First-principles data

At the r2SCAN + SOC level, holes in HgSnS (No. 11) (remark: The undoped crystal's own electrons and holes change the coefficient by 10 μV/K or more up to 10²⁰ per cm³ at 300 K, up to 10²⁰ at 600 K and up to 10²⁰ at 900 K, and the second set's often at heavier doping and lower temperature too. Those values hang on the overlap, and on giving electrons and holes the same relaxation time. r2SCAN can close a real gap. HSE06 gives these bands no gap) shows a Seebeck coefficient at 300 K (doping 1e+18 per cm³) of 50 μV/K, a Seebeck coefficient at 300 K (doping 1e+19 per cm³) of 53 μV/K, a Seebeck coefficient at 300 K (doping 1e+20 per cm³) of 63 μV/K and a Seebeck coefficient at 300 K (doping 1e+21 per cm³) of 19 μV/K.
According to DFT-r2SCAN, SrAu3 (No. 166) has a density of states within about 0.2 eV of the Fermi level of 0.277 states/eV per atom, a mean Fermi velocity of 8.177 10⁵ m/s, a Drude plasma energy (mean over directions) of 4.883 eV, a Drude plasma energy (in the basal plane) of 5.708 eV, a Drude plasma energy (along c) of 2.520 eV and a resistivity times mean free path, ρλ (mean over directions) of 19.64 10⁻¹⁶ Ω m².
At the DFT-r2SCAN level, calcium orthoplumbate (No. 55) shows an electron density of states mass of 0.41 m_e, an effective density of conduction states at 300 K of 6.5e+18 per cm³, a distance to the next conduction band of 1.10 eV, a hole mass of 2.3 m_e, a hole density of states mass of 2.7 m_e and an effective density of valence states at 300 K of 1.1e+20 per cm³.
According to DFT (LDA), TlSe-type InGaTe2 (I4/mcm) has a volume of 28.1 Å³ per atom.
According to DFT-HSE06, KCaNpBr6 (P-31c) has a theoretical least direct gap of 3.85 eV.
According to r2SCAN+U+rVV10 shifted to the HSE06 gap, (NH4)2Ni(H2P2O7)2·2H2O (No. 2) has a refractive index at 589 nm (at 40° from a) of 1.54, a refractive index at 589 nm (at 45° from b) of 1.56 and a refractive index at 589 nm (at 19° from c) of 1.59.
At the DFT-HSE06 level, a substitutional arsenic impurity at the silicon site adjacent to a silicon-site vacancy in zinc-blende Si0.5Ge0.5 (an ordered alloy) (remark: As_Si–v_Si(-1) can rearrange into a lower defect; As_Si–v_Si(-2) can rearrange into a lower defect) shows a transition level above valence band (-1/-2) of 0.75 eV and a transition level below conduction band (-1/-2) of 0.35 eV.
At the DFT-r2SCAN level, Cs2ZnZr2F12·6H2O (P21/c) shows an electrons per atom (filled shells, Cs 5p) of 6.0, a band centre from the valence band top (filled shells, Cs 5p) of -4.83 eV, an electrons per atom (filled shells, Zn 3d) of 10, a band centre from the valence band top (filled shells, Zn 3d) of -2.93 eV, an electrons per atom (filled shells, Zr 4d) of 1.5 and a band centre from the valence band top (filled shells, Zr 4d) of -3.49 eV.
At the r2SCAN+rVV10 level, TcCCl7 (No. 2) shows a largest atomic moment of 1.84 μB, a magnetisation of 0.00 T and a lead of parallel spins over the best other order of -5 meV per magnetic atom.
According to DFT-r2SCAN, Sr4Ag3Sn (No. 25) has a states at Fermi level with spin-orbit coupling of 0.66 per eV per atom.
At the r2SCAN+rVV10 level, amorphous (Al2O3)0.587(SrO)0.413 (remark: a learned potential made the glass; this method failed its lab check; its conductivities tend to be low) shows a Allen-Feldman thermal conductivity (600 K) of 1.14 W/(m K).
According to r2SCAN+rVV10, NaLiHgBr4 (No. 74) has a theoretical least direct gap of 2.18 eV and a theoretical band gap with spin-orbit coupling of 2.06 eV.